Cu2Ni3Sn2 (Cm, no. 8); PBE; cell volume V: 216.3 Å³; number of atoms in the cell: 14
B2NP (Pmm2, no. 25); GFN1-xTB (tight binding); cell volume V: 99.03 Å³; number of formula units Z: 2
Heusler Ni2CuSn; PBE; cell volume V: 215.1 Å³; number of formula units Z: 4
Sr3RhO5 (Immm); r2SCAN; cell volume V: 262.3 Å³; number of atoms in the cell: 18
LiTiRhGe (F-43m, no. 216); r2SCAN; cell volume V (Z = 4): 218.0 Å³
MgCdHgSe3 (Cm, no. 8); PET-MAD-S 1.6+D3(BJ) (machine-learned potential); cell volume V: 333.1 Å³; number of formula units Z: 2; volume per atom: 27.76 Å³
antifluorite Na2S (Fm-3m, no. 225); LDA; cell volume V (12 atoms): 263.9 Å³; volume per atom: 21.99 Å³
Zr4PdAg (I422, no. 97); r2SCAN+SOC; cell volume V (12 atoms): 247.9 Å³; volume per atom: 20.66 Å³
Li2SnPb3Cl10 (P1, no. 1); MACE-MPA-0 (machine-learned potential) (remark: doubtful: it relaxed to a cell whose proportions differ from the given one's by over 8%); cell volume V: 494.4 Å³; number of atoms in the cell: 16; volume per atom: 30.90 Å³
CdP4 (P21/c); PBEsol; cell volume V (10 atoms): 201.1 Å³
BaO4 (C2/c, no. 15); SevenNet-l3i5 (machine-learned potential) (remark: doubtful: it relaxed to a cell whose proportions differ from the given one's by over 8%); cell volume V (Z = 4): 309.0 Å³
BaN2 (I4/mmm, no. 139); r2SCAN+rVV10; cell volume V (6 atoms): 108.7 Å³
HgZnSeSO8 (Pm, no. 6); SevenNet-l3i5 (machine-learned potential); cell volume V (12 atoms): 159.7 Å³; volume per atom: 13.31 Å³
PbBr2 (P-3m1, no. 164); r2SCAN+rVV10; cell volume V (3 atoms): 105.4 Å³
MnCo3B2 (Fmm2, no. 42); MACE-MPA-0 (machine-learned potential); cell volume V: 208.3 Å³; number of formula units Z: 4
LiAu2P (I41/amd, no. 141); r2SCAN+rVV10; cell volume V (32 atoms): 630.1 Å³
BaMg2As2 (I4/mmm); PBE; cell volume V (10 atoms): 261.4 Å³
PdHf2O5 (P-1); r2SCAN; cell volume V: 940.8 Å³; number of atoms in the cell: 80
Ge2Si4C (Cm, no. 8); LDA; cell volume V: 478.4 Å³; number of formula units Z: 4
Y4As2Se3 (Immm, no. 71); r2SCAN+rVV10; cell volume V (54 atoms): 1449 Å³
Tl2AgTiF6 (Fm-3m, no. 225); SevenNet-l3i5 (machine-learned potential); cell volume V: 828.1 Å³; number of atoms in the cell: 40; volume per atom: 20.70 Å³
LaCoGe3 (I4mm, no. 107); MACE-MPA-0 (machine-learned potential); cell volume V (Z = 2): 189.1 Å³
Hf3NbN4 (C2/m); PET-OMAD-S (machine-learned potential); cell volume V: 178.8 Å³; number of atoms in the cell: 16
WCrSi4 (C2/m); SevenNet-l3i5 (machine-learned potential); cell volume V: 156.1 Å³; number of formula units Z: 2
ordered Hg0.75Zn0.25Te (R3m, no. 160); HSE06; cell volume V (hexagonal axes): 808.7 Å³; number of atoms in the cell: 24
Zn3Sn (R-3m, no. 166); PBEsol; cell volume V (hexagonal axes, Z = 3): 216.0 Å³; volume per atom: 18.00 Å³
LaAgPt2Al2 (Cccm, no. 66); HSE06; cell volume V: 452.1 Å³; number of formula units Z: 4; volume per atom: 18.84 Å³
CoPd2Zn (P4mm, no. 99); HSE06 (remark: doubtful); cell volume V: 57.32 Å³; number of formula units Z: 1
YZnCl5 (C2/c); r2SCAN+rVV10; cell volume V: 740.3 Å³; number of formula units Z: 4
VMoN2 (P-3m1, no. 164); PET-MAD-S 1.6 (machine-learned potential); cell volume V: 37.40 Å³; number of formula units Z: 1
Sm3OSF5 (Pm, no. 6); r2SCAN; cell volume V (20 atoms): 297.8 Å³
NiCoSi (F-43m, no. 216); SevenNet-0 (machine-learned potential); cell volume V: 151.1 Å³; number of atoms in the cell: 12